DFT results

| compound | symmetry | functional | remark | result | experiment |
|---|---|---|---|---|---|
| Ca2PdSn2 | C2/m | r2SCAN | - | E_hull 6 meV/atom; atomisation energy per atom 3.76 eV/atom; density of states at the Fermi level 0.38 per eV per atom; unrenormalised electronic heat capacity coefficient 4.45 mJ/(mol K²); mass density 5.46 g cm⁻³; SOC-corrected formation energy -0.803 eV/atom | - |
| Y2NiOs3 | R-3m | r2SCAN | - | E_hull 0.0 meV/atom; atomisation energy per atom 6.57 eV/atom; density of states at the Fermi level 0.51 per eV per atom; unrenormalised electronic heat capacity coefficient 7.14 mJ/(mol K²); mass density 12.96 g cm⁻³; SOC-corrected formation energy -0.374 eV/atom | - |
| AlB2 | P6/mmm | r2SCAN | - | 50 K vibrational entropy 0.6 J/(mol K); 100 K vibrational entropy 4.5 J/(mol K); 200 K vibrational entropy 20.1 J/(mol K); 298 K vibrational entropy 36.0 J/(mol K); 600 K vibrational entropy 75.9 J/(mol K); 1000 K vibrational entropy 110.7 J/(mol K) | standard entropy = 34.73 J/(mol K) (298.15 K) |
| amorphous In91Si9 oxide | - | r2SCAN+rVV10 | a learned potential made the glass | vibrational entropy at room temperature 2.63 k_B per atom; vibrational zero-point energy 64.1 meV/atom | - |
| ordered Hf0.5Ti0.5Au3 | Pmm2 | r2SCAN | - | E_hull 26 meV/atom; atomisation energy per atom 4.38 eV/atom; density of states at the Fermi level 0.40 per eV per atom; unrenormalised electronic heat capacity coefficient 3.72 mJ/(mol K²); mass density 16.74 g cm⁻³; SOC-corrected formation energy -0.458 eV/atom | - |
| Ho4FeGa12 | Im-3m | r2SCAN | - | E_hull 2 meV/atom; density of states at the Fermi level 0.25 per eV per atom; unrenormalised electronic heat capacity coefficient 10.2 mJ/(mol K²); mass density 8.39 g cm⁻³; M_tot (excl. 4f) 1.85 μB per formula unit | - |
| C3H3N3O2 | P21/c | r2SCAN+rVV10 | - | C_V,m at 50 K 29 J/(mol K); C_V,m at 100 K 53 J/(mol K); C_V,m at 200 K 81 J/(mol K); C_V,m at 298 K 110 J/(mol K); C_V,m at 600 K 179 J/(mol K); C_V,m at 1000 K 223 J/(mol K) | - |
| PuRhIrGe2 | I-4m2 | r2SCAN | - | E_hull 0.0 meV/atom; atomisation energy per atom 5.51 eV/atom; density of states at the Fermi level 0.52 per eV per atom; unrenormalised electronic heat capacity coefficient 6.10 mJ/(mol K²); mass density 12.68 g cm⁻³; SOC-corrected formation energy -0.769 eV/atom | - |
| RuFeIr4 | Pmmm | PBEsol+DMFT | - | electronic specific heat coefficient C_el/T 25.326 mJ/(mol K²) | - |
| Cr3Co3B8 | Pmm2 | r2SCAN | - | E_hull 25 meV/atom; atomisation energy per atom 5.61 eV/atom; density of states at the Fermi level 0.38 per eV per atom; unrenormalised electronic heat capacity coefficient 12.6 mJ/(mol K²); mass density 6.51 g cm⁻³ | - |
| TaCo9Al2 | P4/mmm | r2SCAN | - | E_hull 84 meV/atom; atomisation energy per atom 4.98 eV/atom; density of states at the Fermi level 0.59 per eV per atom; unrenormalised electronic heat capacity coefficient 16.7 mJ/(mol K²); mass density 9.02 g cm⁻³; SOC-corrected formation energy -0.174 eV/atom | - |
| cubic perovskite SrCrO3 | Pm-3m | r2SCAN, quasi-harmonic to first order, at constant pressure, with the electrons' part, if any | - | C_P (r²SCAN, T = 300 K) 105.0 J/(mol K) | - |
| Zr2RuIn | P4/mmm | PBEsol+DMFT | - | electronic specific heat coefficient C_el/T 8.116 mJ/(mol K²) | - |
| PdAg2Au6 | C2/m | r2SCAN | - | E_hull 68 meV/atom; atomisation energy per atom 3.39 eV/atom; density of states at the Fermi level 0.26 per eV per atom; unrenormalised electronic heat capacity coefficient 5.58 mJ/(mol K²); mass density 15.67 g cm⁻³; SOC-corrected formation energy -0.014 eV/atom | - |
| CsRbAuSb | P21/m | r2SCAN+rVV10 | - | C_V,m at 50 K 70.8 J/(mol K); C_V,m at 100 K 89.6 J/(mol K); C_V,m at 200 K 96.8 J/(mol K); C_V,m at 298 K 98.4 J/(mol K); C_V,m at 600 K 99.6 J/(mol K); C_V,m at 1000 K 99.6 J/(mol K) | - |
| CaMg4Rh | Pmma | r2SCAN | - | E_hull 16 meV/atom; atomisation energy per atom 2.66 eV/atom; density of states at the Fermi level 0.54 per eV per atom; unrenormalised electronic heat capacity coefficient 7.62 mJ/(mol K²); mass density 2.89 g cm⁻³ | - |
| HfGe | Fm-3m | r2SCAN | - | E_hull 6 meV/atom; atomisation energy per atom 5.81 eV/atom; density of states at the Fermi level 0.21 per eV per atom; unrenormalised electronic heat capacity coefficient 0.98 mJ/(mol K²); mass density 10.5 g cm⁻³; SOC-corrected formation energy -0.690 eV/atom | - |
| GeS2 | Ibam | r2SCAN+rVV10, harmonic, at constant volume | - | C_v (r2SCAN, harmonic, T = 298 K) 65.4 J/(mol K) | GeS2 (phase not stated): heat capacity = 15.702 cal/(mol K) (298 K) |
| Nb2Co3B2 | C2/m | r2SCAN | - | E_hull 68 meV/atom; atomisation energy per atom 6.05 eV/atom; density of states at the Fermi level 0.57 per eV per atom; unrenormalised electronic heat capacity coefficient 9.45 mJ/(mol K²); mass density 8.37 g cm⁻³ | - |
| La2AgSnSe5 | Cmc21 | r2SCAN+rVV10 | - | E_hull 97 meV/atom; atomisation energy per atom 4.57 eV/atom; density of states at the Fermi level 0.34 per eV per atom; unrenormalised electronic heat capacity coefficient 7.20 mJ/(mol K²); mass density 6.49 g cm⁻³; SOC-corrected formation energy -1.394 eV/atom | - |
| Pd3Zn | Pmmn | r2SCAN | - | E_hull 31 meV/atom; atomisation energy per atom 3.77 eV/atom; density of states at the Fermi level 0.71 per eV per atom; unrenormalised electronic heat capacity coefficient 6.64 mJ/(mol K²); mass density 10.96 g cm⁻³ | - |
| co-substituted PdGa (Fe on 4/12 Pd sites, In on 2/12 Ga sites) | - | r2SCAN | it fails the test of stability | volumetric change from elements to compound -12.4 %; formation enthalpy -0.391 eV/atom; formation energy relative to competing phases 0.094 eV/atom | - |
| Ba2MnRhO6 | Fm-3m | r2SCAN+U | - | E_hull 109 meV/atom; density of states at the Fermi level 0.43 per eV per atom; unrenormalised electronic heat capacity coefficient 10.2 mJ/(mol K²); mass density 6.89 g cm⁻³ | - |
| Ga3PAs2 | Imm2 | r2SCAN | - | lowest Γ-point phonon frequency excluding acoustic modes (imaginary reported as negative) 80.45 cm⁻¹; directionally averaged linear coefficient of thermal expansion (CTE) at room temperature 5.817 ×10⁻⁶ K⁻¹; thermodynamic Grüneisen parameter γ_th at room temperature 0.787; C_p(300 K) 136.80 J/(mol K); entropy at 298.15 K 179.16 J/(mol K) | - |